Calculations on La<sub>2</sub>In<sub>8</sub>Al [P4/mmm, no. 123] with DFT-r2SCAN yield a plasma energy of 4.94 eV, a r.m.s. Fermi speed of 7.55 ×10⁵ m/s, a figure of merit ρ<sub>0λ</sub> of 16.7 ×10⁻¹⁶ Ω m², a minimum plasma frequency of 4.83 eV, a ħω_p (max) of 4.99 eV and a figure of merit ρλ along the optimal transport axis of 16.6 ×10⁻¹⁶ Ω m².
Calculations on ordered AgTe<sub>0.5</sub>Se<sub>0.5</sub> [P1, no. 1] with r2SCAN+rVV10 yield a plasma energy of 2.01 eV, a r.m.s. Fermi speed of 2.81 ×10⁵ m/s, a figure of merit ρ<sub>0λ</sub> of 36.0 ×10⁻¹⁶ Ω m², a minimum plasma frequency of 1.63 eV, a ħω_p (max) of 2.51 eV and a figure of merit ρλ along the optimal transport axis of 25.3 ×10⁻¹⁶ Ω m².
With DFT-r2SCAN, we obtain for Ti<sub>7</sub>NbN<sub>8</sub> [Fm-3m, no. 225] a plasma energy of 6.97 eV, a r.m.s. Fermi speed of 6.62 ×10⁵ m/s and a figure of merit ρ<sub>0λ</sub> of 6.93 ×10⁻¹⁶ Ω m².
With DFT-r2SCAN, we obtain for Zr<sub>2</sub>V<sub>3</sub>Ni [P6<sub>3</sub>/mmc, no. 194] a plasma energy of 2.50 eV, a r.m.s. Fermi speed of 2.24 ×10⁵ m/s, a figure of merit ρ<sub>0λ</sub> of 18.9 ×10⁻¹⁶ Ω m², a minimum plasma frequency of 2.11 eV, a ħω_p (max) of 3.12 eV and a figure of merit ρλ along the optimal transport axis of 12.5 ×10⁻¹⁶ Ω m².
With DFT-r2SCAN, we obtain for La3TiN4 [Pmn21] a plasma energy of 1.30 eV, a r.m.s. Fermi speed of 2.47 ×10⁵ m/s, a figure of merit ρ<sub>0λ</sub> of 81.2 ×10⁻¹⁶ Ω m², a minimum plasma frequency of 1.10 eV, a ħω_p (max) of 1.58 eV and a figure of merit ρλ along the optimal transport axis of 57.7 ×10⁻¹⁶ Ω m².
With DFT-r2SCAN, we obtain for CoRhSi [Cmcm, no. 63] a plasma energy of 2.32 eV, a r.m.s. Fermi speed of 2.09 ×10⁵ m/s, a figure of merit ρ<sub>0λ</sub> of 22.3 ×10⁻¹⁶ Ω m², a minimum plasma frequency of 2.15 eV, a ħω_p (max) of 2.49 eV and a figure of merit ρλ along the optimal transport axis of 19.8 ×10⁻¹⁶ Ω m².
With DFT-r2SCAN, we obtain for Co<sub>4</sub>Ni<sub>15</sub>Zn [P4/mmm, no. 123] a plasma energy of 5.49 eV, a r.m.s. Fermi speed of 3.74 ×10⁵ m/s, a figure of merit ρ<sub>0λ</sub> of 8.87 ×10⁻¹⁶ Ω m², a minimum plasma frequency of 5.03 eV, a ħω_p (max) of 5.71 eV and a figure of merit ρλ along the optimal transport axis of 7.47 ×10⁻¹⁶ Ω m².
Calculations on Sc<sub>2</sub>Zn<sub>5</sub>In [Cmcm, no. 63] with DFT-r2SCAN yield a plasma energy of 3.58 eV, a r.m.s. Fermi speed of 4.20 ×10⁵ m/s, a figure of merit ρ<sub>0λ</sub> of 17.2 ×10⁻¹⁶ Ω m², a minimum plasma frequency of 2.78 eV, a ħω_p (max) of 4.54 eV and a figure of merit ρλ along the optimal transport axis of 11.0 ×10⁻¹⁶ Ω m².
Calculations on Sc<sub>5</sub>O<sub>6</sub> [C2/m, no. 12] with DFT-r2SCAN yield a plasma energy of 4.50 eV, a r.m.s. Fermi speed of 5.03 ×10⁵ m/s, a figure of merit ρ<sub>0λ</sub> of 12.7 ×10⁻¹⁶ Ω m², a minimum plasma frequency of 4.01 eV, a ħω_p (max) of 5.00 eV and a figure of merit ρλ along the optimal transport axis of 10.3 ×10⁻¹⁶ Ω m².
Calculations on YZr<sub>4</sub>N<sub>6</sub> [Cmcm, no. 63] with DFT-r2SCAN yield a plasma energy of 2.84 eV, a r.m.s. Fermi speed of 5.97 ×10⁵ m/s, a figure of merit ρ<sub>0λ</sub> of 39.9 ×10⁻¹⁶ Ω m², a minimum plasma frequency of 1.49 eV, a ħω_p (max) of 4.34 eV and a figure of merit ρλ along the optimal transport axis of 18.3 ×10⁻¹⁶ Ω m².
Calculations on niobium sesquioxide (Nb<sub>2</sub>O<sub>3</sub>) [C2/c, no. 15] with DFT-r2SCAN yield a plasma energy of 1.93 eV, a r.m.s. Fermi speed of 2.68 ×10⁵ m/s, a figure of merit ρ<sub>0λ</sub> of 37.2 ×10⁻¹⁶ Ω m², a minimum plasma frequency of 1.33 eV, a ħω_p (max) of 2.70 eV and a figure of merit ρλ along the optimal transport axis of 21.5 ×10⁻¹⁶ Ω m².
Calculations on PrNiGa<sub>2</sub> [Cmmm, no. 65] with DFT-r2SCAN yield a plasma energy of 4.32 eV, a r.m.s. Fermi speed of 4.82 ×10⁵ m/s, a figure of merit ρ<sub>0λ</sub> of 13.2 ×10⁻¹⁶ Ω m², a minimum plasma frequency of 2.20 eV, a ħω_p (max) of 5.21 eV and a figure of merit ρλ along the optimal transport axis of 8.87 ×10⁻¹⁶ Ω m².
With r2SCAN+rVV10, we obtain for BaLaAg2Sb2 [P-3m1] a plasma energy of 2.39 eV, a r.m.s. Fermi speed of 3.58 ×10⁵ m/s, a figure of merit ρ<sub>0λ</sub> of 33.2 ×10⁻¹⁶ Ω m², a minimum plasma frequency of 0.86 eV, a ħω_p (max) of 2.87 eV and a figure of merit ρλ along the optimal transport axis of 23.6 ×10⁻¹⁶ Ω m².
With r2SCAN+rVV10, we obtain for Cu<sub>5</sub>Ge<sub>2</sub>Te<sub>7</sub> [C2, no. 5] a plasma energy of 2.41 eV, a r.m.s. Fermi speed of 4.63 ×10⁵ m/s, a figure of merit ρ<sub>0λ</sub> of 41.9 ×10⁻¹⁶ Ω m², a minimum plasma frequency of 2.10 eV, a ħω_p (max) of 2.57 eV and a figure of merit ρλ along the optimal transport axis of 37.0 ×10⁻¹⁶ Ω m².
With DFT-r2SCAN, we obtain for Mg<sub>6</sub>Ga<sub>3</sub>Sn [P2<sub>1</sub>/c, no. 14] a plasma energy of 3.96 eV, a r.m.s. Fermi speed of 7.22 ×10⁵ m/s, a figure of merit ρ<sub>0λ</sub> of 23.7 ×10⁻¹⁶ Ω m², a minimum plasma frequency of 2.82 eV, a ħω_p (max) of 5.04 eV and a figure of merit ρλ along the optimal transport axis of 15.6 ×10⁻¹⁶ Ω m².
Calculations on Sc<sub>6</sub>TcTl<sub>2</sub> [P-62m, no. 189] with DFT-r2SCAN yield a plasma energy of 2.17 eV, a r.m.s. Fermi speed of 2.20 ×10⁵ m/s, a figure of merit ρ<sub>0λ</sub> of 26.4 ×10⁻¹⁶ Ω m², a minimum plasma frequency of 1.27 eV, a ħω_p (max) of 3.31 eV and a figure of merit ρλ along the optimal transport axis of 12.7 ×10⁻¹⁶ Ω m².
With DFT-r2SCAN, we obtain for VCu<sub>2</sub> [P6/mmm, no. 191] a plasma energy of 2.34 eV, a r.m.s. Fermi speed of 3.05 ×10⁵ m/s, a figure of merit ρ<sub>0λ</sub> of 28.8 ×10⁻¹⁶ Ω m², a minimum plasma frequency of 1.73 eV, a ħω_p (max) of 2.59 eV and a figure of merit ρλ along the optimal transport axis of 25.0 ×10⁻¹⁶ Ω m².
With r2SCAN+rVV10, we obtain for Sc2BiSb [P63/mmc] a plasma energy of 2.41 eV, a r.m.s. Fermi speed of 5.70 ×10⁵ m/s, a figure of merit ρ<sub>0λ</sub> of 50.6 ×10⁻¹⁶ Ω m², a minimum plasma frequency of 2.18 eV, a ħω_p (max) of 2.52 eV and a figure of merit ρλ along the optimal transport axis of 45.9 ×10⁻¹⁶ Ω m².
With DFT-r2SCAN, we obtain for MoNiIr<sub>2</sub> [Pmmn, no. 59] a plasma energy of 3.79 eV, a r.m.s. Fermi speed of 3.42 ×10⁵ m/s, a figure of merit ρ<sub>0λ</sub> of 13.2 ×10⁻¹⁶ Ω m², a minimum plasma frequency of 3.10 eV, a ħω_p (max) of 4.46 eV and a figure of merit ρλ along the optimal transport axis of 9.40 ×10⁻¹⁶ Ω m².
With r2SCAN+rVV10, we obtain for Sn3Se3S [P21/m] a plasma energy of 0.39 eV, a r.m.s. Fermi speed of 2.61 ×10⁵ m/s, a figure of merit ρ<sub>0λ</sub> of 915 ×10⁻¹⁶ Ω m², a minimum plasma frequency of 0.27 eV, a ħω_p (max) of 0.49 eV and a figure of merit ρλ along the optimal transport axis of 622 ×10⁻¹⁶ Ω m².
Calculations on Dy<sub>3</sub>Cu<sub>4</sub>Si<sub>4</sub> [Immm, no. 71] with DFT-r2SCAN yield a plasma energy of 3.18 eV, a r.m.s. Fermi speed of 5.74 ×10⁵ m/s, a figure of merit ρ<sub>0λ</sub> of 29.8 ×10⁻¹⁶ Ω m², a minimum plasma frequency of 2.47 eV, a ħω_p (max) of 3.91 eV and a figure of merit ρλ along the optimal transport axis of 21.7 ×10⁻¹⁶ Ω m².
Calculations on Sc<sub>2</sub>HfZrO [P4/mmm, no. 123] with DFT-r2SCAN yield a plasma energy of 2.50 eV, a r.m.s. Fermi speed of 2.41 ×10⁵ m/s, a figure of merit ρ<sub>0λ</sub> of 21.9 ×10⁻¹⁶ Ω m², a minimum plasma frequency of 2.37 eV, a ħω_p (max) of 2.74 eV and a figure of merit ρλ along the optimal transport axis of 20.9 ×10⁻¹⁶ Ω m².
Calculations on Y6Au2Se [P21/c] with DFT-r2SCAN yield a plasma energy of 1.43 eV, a r.m.s. Fermi speed of 1.68 ×10⁵ m/s, a figure of merit ρ<sub>0λ</sub> of 44.5 ×10⁻¹⁶ Ω m², a minimum plasma frequency of 1.22 eV, a ħω_p (max) of 1.63 eV and a figure of merit ρλ along the optimal transport axis of 35.9 ×10⁻¹⁶ Ω m².
Calculations on Y<sub>2</sub>NiPdC [P4/mmm, no. 123] with DFT-r2SCAN yield a plasma energy of 3.91 eV, a r.m.s. Fermi speed of 4.67 ×10⁵ m/s, a figure of merit ρ<sub>0λ</sub> of 16.2 ×10⁻¹⁶ Ω m², a minimum plasma frequency of 3.35 eV, a ħω_p (max) of 4.85 eV and a figure of merit ρλ along the optimal transport axis of 10.1 ×10⁻¹⁶ Ω m².
Calculations on CaYIrGe<sub>2</sub> [C2/m, no. 12] with DFT-r2SCAN yield a plasma energy of 3.12 eV, a r.m.s. Fermi speed of 4.85 ×10⁵ m/s, a figure of merit ρ<sub>0λ</sub> of 26.9 ×10⁻¹⁶ Ω m², a minimum plasma frequency of 1.36 eV, a ħω_p (max) of 4.61 eV and a figure of merit ρλ along the optimal transport axis of 13.3 ×10⁻¹⁶ Ω m².
Calculations on FeRhGe [P4/nmm] with DFT-r2SCAN yield a plasma energy of 2.08 eV, a r.m.s. Fermi speed of 2.91 ×10⁵ m/s, a figure of merit ρ<sub>0λ</sub> of 37.2 ×10⁻¹⁶ Ω m², a minimum plasma frequency of 1.40 eV, a ħω_p (max) of 2.34 eV and a figure of merit ρλ along the optimal transport axis of 28.4 ×10⁻¹⁶ Ω m².
With DFT-r2SCAN, we obtain for Hf<sub>2</sub>Pd<sub>4</sub>Au<sub>3</sub> [C2/m, no. 12] a plasma energy of 3.65 eV, a r.m.s. Fermi speed of 4.53 ×10⁵ m/s, a figure of merit ρ<sub>0λ</sub> of 18.0 ×10⁻¹⁶ Ω m², a minimum plasma frequency of 3.18 eV, a ħω_p (max) of 4.03 eV and a figure of merit ρλ along the optimal transport axis of 14.7 ×10⁻¹⁶ Ω m².
Calculations on Ag<sub>2</sub>SbTe<sub>3</sub> [Immm, no. 71] with r2SCAN+rVV10 yield a plasma energy of 4.51 eV, a r.m.s. Fermi speed of 6.43 ×10⁵ m/s, a figure of merit ρ<sub>0λ</sub> of 16.4 ×10⁻¹⁶ Ω m², a minimum plasma frequency of 3.86 eV, a ħω_p (max) of 5.21 eV and a figure of merit ρλ along the optimal transport axis of 13.0 ×10⁻¹⁶ Ω m².
With DFT-r2SCAN, we obtain for LaRhGeF [P4/nmm, no. 129] a plasma energy of 2.67 eV, a r.m.s. Fermi speed of 2.96 ×10⁵ m/s, a figure of merit ρ<sub>0λ</sub> of 23.7 ×10⁻¹⁶ Ω m², a minimum plasma frequency of 0.61 eV, a ħω_p (max) of 3.24 eV and a figure of merit ρλ along the optimal transport axis of 16.3 ×10⁻¹⁶ Ω m².
Calculations on Ti<sub>2</sub>TaNb<sub>8</sub> [C2/m, no. 12] with DFT-r2SCAN yield a plasma energy of 4.46 eV, a r.m.s. Fermi speed of 3.12 ×10⁵ m/s, a figure of merit ρ<sub>0λ</sub> of 8.57 ×10⁻¹⁶ Ω m², a minimum plasma frequency of 4.33 eV, a ħω_p (max) of 4.56 eV and a figure of merit ρλ along the optimal transport axis of 8.40 ×10⁻¹⁶ Ω m².
Calculations on Sc<sub>4</sub>O [Cmce, no. 64] with DFT-r2SCAN yield a plasma energy of 2.17 eV, a r.m.s. Fermi speed of 2.10 ×10⁵ m/s, a figure of merit ρ<sub>0λ</sub> of 23.4 ×10⁻¹⁶ Ω m², a minimum plasma frequency of 1.74 eV, a ħω_p (max) of 2.51 eV and a figure of merit ρλ along the optimal transport axis of 16.6 ×10⁻¹⁶ Ω m².
Calculations on La<sub>4</sub>PdPt<sub>2</sub> [C2/m, no. 12] with DFT-r2SCAN yield a plasma energy of 2.85 eV, a r.m.s. Fermi speed of 3.94 ×10⁵ m/s, a figure of merit ρ<sub>0λ</sub> of 24.7 ×10⁻¹⁶ Ω m², a minimum plasma frequency of 2.67 eV, a ħω_p (max) of 3.07 eV and a figure of merit ρλ along the optimal transport axis of 21.3 ×10⁻¹⁶ Ω m².